## InAlSe2 (C2/c)
MACE-MPA-0 (machine-learned potential) results
unit cell volume (16 atoms): 455.0 Å³
volume per atom: 28.44 Å³

## Fe2Ge3O8 (P43212)
r2SCAN+U results
volume of the conventional unit cell (52 atoms): 573.6 Å³

## Cs₂PuI₂Cl₄ (#139)
r2SCAN+rVV10 results
volume of the unit cell: 661.0 Å³
number of atoms in the cell: 18
volume per atom: 36.72 Å³

## W2O2Te3Se4Cl8 (Cc)
r2SCAN+U+rVV10 results
cell volume V (Z = 4): 1955 Å³

## Sc₂GeO₅ (#14)
r²SCAN results
cell volume V: 367.0 Å³
number of atoms in the cell: 32

## Ge₂SnS₂Te (#156)
PBEsol results
unit cell volume: 138.0 Å³
number of atoms in the cell: 6

## ScGaAlN₃ (#156)
TM results
unit cell volume (Z = 1): 58.36 Å³

## Y₂ScCu₃Ga₄ (#115)
r²SCAN results
unit cell volume (10 atoms): 181.5 Å³

## La5Sn3 (P63/mcm)
PBEsol results
conventional cell volume (16 atoms): 524.7 Å³

## ScRu3Au (Pbcm)
r²SCAN results
conventional cell volume (80 atoms): 1254 Å³

## L12 CrPd3 (Pm-3m)
WC results
remark: not the ground state
volume of the conventional unit cell: 57.02 Å³
number of formula units Z: 1

## GaReI6 (P6322)
r2SCAN+rVV10 results
volume of the conventional unit cell (Z = 2): 618.4 Å³